We ran PET-OMat-S (machine-learned potential) on CaLa₂Ru (R3̄m) and found that its GH is 9.71 GPa, its VRH-averaged elastic modulus E is 25.27 GPa, its elastic constant C11 is 47.07 GPa, its elastic constant C12 is 15.59 GPa, its elastic constant C13 is 11.22 GPa and its elastic constant C33 is 27.80 GPa.
We ran MACE-MPA-0 (machine-learned potential) on Pb3Sn2Se2Te3 (R3m) and found that its GH is 17.25 GPa, its VRH-averaged elastic modulus E is 44.54 GPa, its elastic constant C11 is 60.97 GPa, its elastic constant C12 is 22.68 GPa, its elastic constant C13 is 26.52 GPa and its elastic constant C33 is 47.90 GPa.
We ran MACE-MPA-0 (machine-learned potential) on MgCuZn₂O₄ (I4̄2m) and found that its GH is 27.44 GPa, its VRH-averaged elastic modulus E is 76.16 GPa, its elastic constant C11 is 121.9 GPa, its elastic constant C12 is 107.0 GPa, its elastic constant C13 is 105.2 GPa and its elastic constant C33 is 142.4 GPa.
When Al₄PAs₂Sb (R3m) is calculated with MACE-MPA-0 (machine-learned potential), the GH is 32.29 GPa, the VRH-averaged elastic modulus E is 84.79 GPa, the elastic constant C11 is 125.0 GPa, the elastic constant C12 is 52.93 GPa, the elastic constant C13 is 47.31 GPa and the elastic constant C33 is 134.8 GPa.
We ran PET-MAD-S 1.6 (machine-learned potential) on V2GaC (R-3m) and found that its GH is 103.4 GPa, its VRH-averaged elastic modulus E is 252.1 GPa, its elastic constant C11 is 281.0 GPa, its elastic constant C12 is 47.75 GPa, its elastic constant C13 is 102.6 GPa and its elastic constant C33 is 283.2 GPa.
We ran PET-OMat-S (machine-learned potential) on CaLaIrNi (Amm2) and found that its GH is 25.96 GPa, its VRH-averaged elastic modulus E is 66.90 GPa, its ν (Hill average) is 0.289, its polycrystalline longitudinal sound velocity is 3.373 km s⁻¹, its transverse sound velocity vt of the polycrystalline aggregate is 1.838 km s⁻¹ and its Debye temperature from elastic constants is 213.9 K.
We ran SevenNet-0 (machine-learned potential) on NbTi₃Si₂Ge₂ (Pm) and found that its GH is 47.26 GPa, its VRH-averaged elastic modulus E is 125.5 GPa, its ν (Hill average) is 0.328, its polycrystalline longitudinal sound velocity is 5.633 km s⁻¹, its transverse sound velocity vt of the polycrystalline aggregate is 2.851 km s⁻¹ and its Debye temperature from elastic constants is 380.5 K.
We ran PET-OMAD-S (machine-learned potential) on Hg₂Zn₄S₃Se₃ (P3m1) and found that its GH is 23.27 GPa, its VRH-averaged elastic modulus E is 62.13 GPa, its elastic constant C11 is 93.06 GPa, its elastic constant C12 is 49.65 GPa, its elastic constant C13 is 41.29 GPa and its elastic constant C33 is 115.6 GPa.